orthorhombic LaCo<sub>2</sub>Ga<sub>5</sub> (space group Immm) by SevenNet-l3i5 (machine-learned potential) → volume per atom 17 Å^3/atom
orthorhombic La<sub>2</sub>ThS<sub>5</sub> (space group Pnma) by r2SCAN → heat of formation -2.5 eV per atom
amorphous C81H19 at 2.482 g/cm³ by r²SCAN+rVV10 (remark: a learned potential made the glass; this method failed its lab check; its conductivities tend to be low) → κ<sub>AF</sub> at 300 K 1.71 W/m·K, coefficient of thermal diffusivity at 300 K 0.897 mm²/s
monoclinic double perovskite Sr<sub>2</sub>HoSbO<sub>6</sub> by r2SCAN → elastic stiffness C46 5.4 GPa
tetragonal dicobalt germanide (Co<sub>2</sub>Ge) (space group P4/nmm) by r2SCAN → net spin moment 0.8 μB per atom
orthorhombic Mn<sub>2</sub>B<sub>3</sub> (space group Cmcm) by r2SCAN → shear modulus μ 161 GPa, Young's modulus E 367 GPa
cubic gadolinium hexaboride (GdB<sub>6</sub>) (space group Pm-3m) by PBEsol → calculated band gap 0.0 eV
orthorhombic CsAs<sub>2</sub>Se<sub>3</sub> (space group Pnma), Sb<sub>Se</sub> defect, 4c position, (x, y, z) = (0.09, 0.25, 0.59) by r²SCAN+rVV10 with HSE06 band edges → full width at half maximum of the emission band at 300 K for electron capture at charge 0 0.29 eV
rhombohedral RbPrSeS (space group R3m) by r²SCAN+rVV10 → volume per atom 31 Å^3/atom
polar orthorhombic zirconia, W<sub>Zr</sub> defect by DD-RSH-CAM (remark: further charges may be stable) → ZPL (h⁺ capture at q = +1) 3.37 eV, lattice reorganization energy λ (h⁺ capture, initial q = +1) 1.09 eV, ⟨ħω⟩ (h⁺ capture, initial q = +1) 77 meV, lower limit on the Huang–Rhys factor for hole capture by a center of charge +1 14.1
rhombohedral silver nitrate (AgNO<sub>3</sub>) (space group R3c), V<sub>Ag</sub> defect by r²SCAN with HSE06 band edges (remark: further charges may be stable) → zero-phonon line for electron capture in charge state 0 2.23 eV, Franck–Condon relaxation energy on electron trapping by the 0 charge state 0.87 eV, average phonon energy for electron capture in charge state 0 69 meV, classical ΔE<sub>b</sub> for nonradiative electron capture at charge 0 0.54 eV, E<sub>em</sub> (radiative e⁻ capture, initial charge 0) 1.37 eV, full width at half maximum of the emission band at 300 K for electron capture at charge 0 0.62 eV
monoclinic Cs<sub>2</sub>CePmS<sub>4</sub> (space group P2/m) by r²SCAN+rVV10 (remark: 4f levels left out) → convex hull distance ΔE<sub>hull</sub> 3 meV atom⁻¹, ρ<sub>calc</sub> 4.56 g/cc, net moment μ<sub>net</sub> not counting the promethium 4f electrons 1 μB per formula unit
hexagonal KHgSb (space group P6<sub>3</sub>/mmc), electron carriers by HSE06+SOC → thermopower at 600 K for a doping level of 1e+18 cm⁻³ -200 uV/K, thermopower at 600 K for a doping level of 1e+19 cm⁻³ -206 uV/K, thermopower at 600 K for a doping level of 1e+20 cm⁻³ -76 uV/K
tetragonal Li<sub>4</sub>UO<sub>5</sub> (space group I4/m), Ce<sub>Li</sub> defect, Δμ at the growth limit of lowest defect ΔH<sub>f</sub> by r²SCAN with HSE06 band edges (remark: further charges may be stable) → ΔH<sub>f</sub> (E<sub>F</sub> = E<sub>VBM</sub> + E<sub>g</sub>/2) 1.44 eV
tetragonal RuRh<sub>2</sub> (space group I4/mmm) by r²SCAN+rVV10 → shear modulus μ 192 GPa, Young's modulus E 477 GPa
V2CoRh3 (space group Cmmm) by r2SCAN → orbital-resolved DOS at E<sub>F</sub> for V 3d (eV⁻¹ per V atom) 0.75, orbital-resolved DOS at E<sub>F</sub> for Co 3d (eV⁻¹ per Co atom) 1.04, orbital-resolved DOS at E<sub>F</sub> for Rh 4d (eV⁻¹ per Rh atom) 0.35
orthorhombic Tb<sub>3</sub>Ir<sub>2</sub>Ge<sub>3</sub> (space group Cmcm) by r2SCAN → density of states at the Fermi energy 0.39 per eV per atom
LaNi2In3 (space group P6/mmm) by r2SCAN → orbital-resolved DOS at E<sub>F</sub> for La 5d (eV⁻¹ per La atom) 0.57, orbital-resolved DOS at E<sub>F</sub> for La 4f (eV⁻¹ per La atom) 0.056, orbital-resolved DOS at E<sub>F</sub> for Ni 3d (eV⁻¹ per Ni atom) 0.38, orbital-resolved DOS at E<sub>F</sub> for In 5s (eV⁻¹ per In atom) 0.037, orbital-resolved DOS at E<sub>F</sub> for In 5p (eV⁻¹ per In atom) 0.23
orthorhombic RbNaPtP<sub>2</sub> (space group Cmcm) by HSE06 → calculated band gap 1.0 eV
Hf5Co2Ir (space group I4/mcm) by r2SCAN → ρλ along the worst axis 21.3 ×10⁻¹⁶ Ω m²
orthorhombic Zr<sub>2</sub>NbC<sub>3</sub> (space group Fddd), Cu at infinite dilution by r2SCAN → enthalpy of solution of Cu 2.67 eV, solution energy of Cu at the solubility limit 2.67 eV, ΔV per Cu atom 9.3 Å^3, heat of solution at saturation minus that from the element 0.00 eV
monoclinic Sr<sub>2</sub>MgTeO<sub>6</sub> (space group C2/m), Mg<sub>Te</sub> defect, Δμ at the growth limit of lowest defect ΔH<sub>f</sub> by r²SCAN with HSE06 band edges (remark: further charges may be stable) → defect formation energy of the -1 charge state for E<sub>F</sub> at the valence band edge 6.85 eV, defect formation energy of the -2 charge state for E<sub>F</sub> at the valence band edge 8.78 eV, defect formation energy of the -3 charge state for E<sub>F</sub> at the valence band edge 10.74 eV, defect formation energy of the -4 charge state for E<sub>F</sub> at the valence band edge 13.59 eV
monoclinic Cs<sub>2</sub>RbKBr<sub>4</sub> (space group P2/m) by r²SCAN+rVV10 → volume per atom 42 Å^3/atom
hexagonal La<sub>3</sub>FeGaS<sub>7</sub> (space group P6<sub>3</sub>), T = 300 K by r2SCAN → κ<sub>ph</sub> 0.90 W/m·K, isotopically pure lattice thermal conductivity 0.91 W/m·K, κ<sub>ph</sub> with boundary scattering for 100 nm grains 0.74 W/m·K, lattice contribution to the thermal diffusivity 0.54 mm²/s, volumetric specific heat at constant volume 1.68 MJ/(m³ K), heat-capacity-weighted anharmonic linewidth-to-frequency ratio in percent 5.7